We ran HSE06 with spin–orbit coupling on positive charge carriers (holes) in glauberite (sodium calcium sulfate) (remark: The holes are so heavy that they may hop rather than move in bands, which the calculation assumes) and found that its S at carrier concentration 1e+18 cm⁻³ and T = 300 K is 756 uV/K, its S at carrier concentration 1e+19 cm⁻³ and T = 300 K is 558 uV/K, its S at carrier concentration 1e+20 cm⁻³ and T = 300 K is 360 uV/K and its S at carrier concentration 1e+21 cm⁻³ and T = 300 K is 163 uV/K.
When n-type carriers in barium yttrium oxide (Pnma, no. 62) is calculated with r2SCAN with spin–orbit coupling, the S at carrier concentration 1e+18 cm⁻³ and T = 300 K is -455 uV/K, the S at carrier concentration 1e+19 cm⁻³ and T = 300 K is -261 uV/K and the S at carrier concentration 1e+20 cm⁻³ and T = 300 K is -98 uV/K.
When holes in SrLaAl3O7 (Cmm2) is calculated with HSE06 with spin–orbit coupling (remark: The holes are so heavy that they may hop rather than move in bands, which the calculation assumes), the S at carrier concentration 1e+18 cm⁻³ and T = 300 K is 736 uV/K, the S at carrier concentration 1e+19 cm⁻³ and T = 300 K is 538 uV/K, the S at carrier concentration 1e+20 cm⁻³ and T = 300 K is 341 uV/K and the S at carrier concentration 1e+21 cm⁻³ and T = 300 K is 152 uV/K.
We ran r2SCAN with spin–orbit coupling on holes in Ba6Y2W3O18 (R-3m) and found that its S at carrier concentration 1e+18 cm⁻³ and T = 300 K is 760 uV/K, its S at carrier concentration 1e+19 cm⁻³ and T = 300 K is 562 uV/K, its S at carrier concentration 1e+20 cm⁻³ and T = 300 K is 368 uV/K and its S at carrier concentration 1e+21 cm⁻³ and T = 300 K is 188 uV/K.
When n-type carriers in LaSnF7 (P2_1/c, no. 14) is calculated with r2SCAN with spin–orbit coupling, the S at carrier concentration 1e+18 cm⁻³ and T = 300 K is -483 uV/K, the S at carrier concentration 1e+19 cm⁻³ and T = 300 K is -288 uV/K and the S at carrier concentration 1e+20 cm⁻³ and T = 300 K is -118 uV/K.
When n-type carriers in Ca2BiGaO6 (P2_1/c, no. 14) is calculated with r2SCAN with spin–orbit coupling, the S at carrier concentration 1e+18 cm⁻³ and T = 300 K is -431 uV/K, the S at carrier concentration 1e+19 cm⁻³ and T = 300 K is -238 uV/K, the S at carrier concentration 1e+20 cm⁻³ and T = 300 K is -84 uV/K and the S at carrier concentration 1e+21 cm⁻³ and T = 300 K is -24 uV/K.
When electrons in Sr2CaV2O8 (R-3m) is calculated with r2SCAN with spin–orbit coupling, the S at carrier concentration 1e+18 cm⁻³ and T = 300 K is -691 uV/K, the S at carrier concentration 1e+19 cm⁻³ and T = 300 K is -493 uV/K, the S at carrier concentration 1e+20 cm⁻³ and T = 300 K is -297 uV/K and the S at carrier concentration 1e+21 cm⁻³ and T = 300 K is -118 uV/K.
We ran r2SCAN with spin–orbit coupling on electrons in BaAuGa (P213) (remark: The undoped crystal's own electrons and holes change the coefficient by 10 μV/K or more up to 10²¹ per cm³ at 300 K, up to 10²¹ at 600 K and up to 10²¹ at 900 K, and the second set's often at heavier doping and lower temperature too. Those values, of which some even have their sign reversed, hang on the overlap, and on giving electrons and holes the same relaxation time. r2SCAN can close a real gap. HSE06 gives these bands no gap) and found that its S at carrier concentration 1e+18 cm⁻³ and T = 300 K is 13 uV/K, its S at carrier concentration 1e+19 cm⁻³ and T = 300 K is 13 uV/K, its S at carrier concentration 1e+20 cm⁻³ and T = 300 K is 12 uV/K and its S at carrier concentration 1e+21 cm⁻³ and T = 300 K is 1 uV/K.
We ran r2SCAN with spin–orbit coupling on n-type carriers in barium hexafluoroantimonate (P-1, no. 2) and found that its S at carrier concentration 1e+18 cm⁻³ and T = 300 K is -464 uV/K, its S at carrier concentration 1e+19 cm⁻³ and T = 300 K is -269 uV/K and its S at carrier concentration 1e+20 cm⁻³ and T = 300 K is -103 uV/K.
When positive charge carriers (holes) in davanite (K2TiSi6O15) is calculated with HSE06 with spin–orbit coupling, the S at carrier concentration 1e+18 cm⁻³ and T = 300 K is 711 uV/K, the S at carrier concentration 1e+19 cm⁻³ and T = 300 K is 513 uV/K, the S at carrier concentration 1e+20 cm⁻³ and T = 300 K is 315 uV/K and the S at carrier concentration 1e+21 cm⁻³ and T = 300 K is 121 uV/K.
We ran r2SCAN with spin–orbit coupling on holes in CaGe2O5 (P-1) and found that its S at carrier concentration 1e+18 cm⁻³ and T = 300 K is 715 uV/K, its S at carrier concentration 1e+19 cm⁻³ and T = 300 K is 517 uV/K, its S at carrier concentration 1e+20 cm⁻³ and T = 300 K is 320 uV/K and its S at carrier concentration 1e+21 cm⁻³ and T = 300 K is 137 uV/K.
When n-type carriers in MgCd3Te4 (Amm2, no. 38) is calculated with r2SCAN with spin–orbit coupling, the S at carrier concentration 1e+18 cm⁻³ and T = 300 K is -225 uV/K, the S at carrier concentration 1e+19 cm⁻³ and T = 300 K is -78 uV/K and the S at carrier concentration 1e+20 cm⁻³ and T = 300 K is -22 uV/K.
When positive charge carriers (holes) in CsAgCl2 (Cmcm, no. 63) is calculated with r2SCAN with spin–orbit coupling, the S at carrier concentration 1e+18 cm⁻³ and T = 300 K is 680 uV/K, the S at carrier concentration 1e+19 cm⁻³ and T = 300 K is 481 uV/K, the S at carrier concentration 1e+20 cm⁻³ and T = 300 K is 283 uV/K and the S at carrier concentration 1e+21 cm⁻³ and T = 300 K is 93 uV/K.
We ran r2SCAN with spin–orbit coupling on holes in CsCd(NO2)3 (R3) and found that its S at carrier concentration 1e+18 cm⁻³ and T = 300 K is 717 uV/K, its S at carrier concentration 1e+19 cm⁻³ and T = 300 K is 518 uV/K, its S at carrier concentration 1e+20 cm⁻³ and T = 300 K is 320 uV/K and its S at carrier concentration 1e+21 cm⁻³ and T = 300 K is 124 uV/K.
When positive charge carriers (holes) in BaAs3 (C2/m, no. 12) is calculated with r2SCAN with spin–orbit coupling (remark: The undoped crystal's own electrons and holes change the coefficient by 10 μV/K or more up to 10²⁰ per cm³ at 300 K, up to 10²⁰ at 600 K and up to 10²⁰ at 900 K, and the second set's often at heavier doping and lower temperature too. Those values, of which some even have their sign reversed, hang on the overlap, and on giving electrons and holes the same relaxation time. r2SCAN can close a real gap), the S at carrier concentration 1e+18 cm⁻³ and T = 300 K is 5 uV/K, the S at carrier concentration 1e+19 cm⁻³ and T = 300 K is 8 uV/K, the S at carrier concentration 1e+20 cm⁻³ and T = 300 K is 28 uV/K and the S at carrier concentration 1e+21 cm⁻³ and T = 300 K is 10 uV/K.
We ran r2SCAN with spin–orbit coupling on positive charge carriers (holes) in Sm3AlC (Pm-3m, no. 221) (remark: The undoped crystal's own electrons and holes change the coefficient by 10 μV/K or more up to 10²⁰ per cm³ at 300 K, up to 10²¹ at 600 K and up to 10²¹ at 900 K, and the second set's often at heavier doping and lower temperature too. Those values hang on the overlap, and on giving electrons and holes the same relaxation time. r2SCAN can close a real gap) and found that its S at carrier concentration 1e+18 cm⁻³ and T = 300 K is 11 uV/K, its S at carrier concentration 1e+19 cm⁻³ and T = 300 K is 13 uV/K, its S at carrier concentration 1e+20 cm⁻³ and T = 300 K is 26 uV/K and its S at carrier concentration 1e+21 cm⁻³ and T = 300 K is 57 uV/K.
We ran HSE06 with spin–orbit coupling on holes in Zr3O3N2 (Cm) and found that its S at carrier concentration 1e+18 cm⁻³ and T = 300 K is 682 uV/K, its S at carrier concentration 1e+19 cm⁻³ and T = 300 K is 484 uV/K, its S at carrier concentration 1e+20 cm⁻³ and T = 300 K is 287 uV/K and its S at carrier concentration 1e+21 cm⁻³ and T = 300 K is 96 uV/K.
We ran r2SCAN with spin–orbit coupling on positive charge carriers (holes) in bismuth triiodide (P-31m, no. 162) (remark: The undoped crystal's own electrons and holes change the coefficient by 10 μV/K or more up to 10¹⁸ per cm³ at 900 K, and the second set's often at heavier doping and lower temperature too. Those values hang on the gap, and on giving electrons and holes the same relaxation time. r2SCAN usually makes a gap too narrow. HSE06 gives these bands a gap of 1.53 eV) and found that its S at carrier concentration 1e+18 cm⁻³ and T = 300 K is 620 uV/K, its S at carrier concentration 1e+19 cm⁻³ and T = 300 K is 424 uV/K, its S at carrier concentration 1e+20 cm⁻³ and T = 300 K is 244 uV/K and its S at carrier concentration 1e+21 cm⁻³ and T = 300 K is 98 uV/K.
We ran r2SCAN with spin–orbit coupling on electrons in MgWO4 (P2/c) and found that its S at carrier concentration 1e+18 cm⁻³ and T = 300 K is -653 uV/K, its S at carrier concentration 1e+19 cm⁻³ and T = 300 K is -455 uV/K, its S at carrier concentration 1e+20 cm⁻³ and T = 300 K is -262 uV/K and its S at carrier concentration 1e+21 cm⁻³ and T = 300 K is -101 uV/K.
When positive charge carriers (holes) in thortveitite-type cadmium pyrovanadate is calculated with r2SCAN with spin–orbit coupling, the S at carrier concentration 1e+18 cm⁻³ and T = 300 K is 649 uV/K, the S at carrier concentration 1e+19 cm⁻³ and T = 300 K is 451 uV/K, the S at carrier concentration 1e+20 cm⁻³ and T = 300 K is 258 uV/K and the S at carrier concentration 1e+21 cm⁻³ and T = 300 K is 111 uV/K.
When electrons in Sr2InGaO5 (Cmc21) is calculated with HSE06 with spin–orbit coupling, the S at carrier concentration 1e+18 cm⁻³ and T = 300 K is -350 uV/K, the S at carrier concentration 1e+19 cm⁻³ and T = 300 K is -166 uV/K and the S at carrier concentration 1e+20 cm⁻³ and T = 300 K is -46 uV/K.
We ran HSE06 with spin–orbit coupling on holes in Ba2TiS4 (P21/m) and found that its S at carrier concentration 1e+18 cm⁻³ and T = 300 K is 642 uV/K, its S at carrier concentration 1e+19 cm⁻³ and T = 300 K is 444 uV/K, its S at carrier concentration 1e+20 cm⁻³ and T = 300 K is 249 uV/K and its S at carrier concentration 1e+21 cm⁻³ and T = 300 K is 70 uV/K.
We ran HSE06 with spin–orbit coupling on positive charge carriers (holes) in X2-scandium oxyorthosilicate (C2/c, no. 15) and found that its S at carrier concentration 1e+18 cm⁻³ and T = 300 K is 738 uV/K, its S at carrier concentration 1e+19 cm⁻³ and T = 300 K is 539 uV/K, its S at carrier concentration 1e+20 cm⁻³ and T = 300 K is 340 uV/K and its S at carrier concentration 1e+21 cm⁻³ and T = 300 K is 139 uV/K.
We ran HSE06 with spin–orbit coupling on electrons in TiRuRhAl (F-43m) and found that its S at carrier concentration 1e+18 cm⁻³ and T = 300 K is -624 uV/K, its S at carrier concentration 1e+19 cm⁻³ and T = 300 K is -426 uV/K, its S at carrier concentration 1e+20 cm⁻³ and T = 300 K is -229 uV/K and its S at carrier concentration 1e+21 cm⁻³ and T = 300 K is -62 uV/K.